Task: estimate the HSE result for HgCdO₂ [P4₁22].
Answer: unit cell volume (16 atoms) 296.5 Å³ and volume per atom 18.53 Å³

Task: estimate the r²SCAN+rVV10 result for FeCN₃H₆S₂ [P1̄].
Answer: unit cell volume 304.7 Å³ and number of atoms in the cell 26

Task: estimate the SevenNet-l3i5 (machine-learned potential) result for Pb₂Sb₂Te₅ [Cm].
Answer: cell volume (18 atoms) 653.5 Å³

Q: What does r²SCAN+rVV10 give for monoclinic hafnium molybdate [C2/c]?
A: The cell volume (44 atoms) is 560.1 Å³.

Task: estimate the PET-OMat-S+D3(BJ) (machine-learned potential) result for Ga2PAs [P3m1].
Answer: unit-cell volume (4 atoms) 86.12 Å³

Task: estimate the PET-OMat-S+D3(BJ) (machine-learned potential) result for PF₅ (phosphorus pentafluoride) [I4/m].
Answer: unit cell volume (12 atoms) 149.2 Å³

Task: estimate the r²SCAN result for ZnAl₂HfN₄ [I4̄2m].
Answer: cell volume V 189.5 Å³, number of formula units Z 2 and volume per atom 11.84 Å³

Task: estimate the SevenNet-l3i5 (machine-learned potential) result for Ti4NbGa3 [I4/mcm].
Answer: conventional cell volume 533.9 Å³, number of atoms in the cell 32 and volume per atom 16.68 Å³